{"compound": "Sc2InSb", "space_group": "I-4m2", "method": "r2SCAN", "mean Bader charge on scandium atoms [e]": 1.36, "mean Bader charge on indium atoms [e]": -1.21, "mean Bader charge on antimony atoms [e]": -1.52}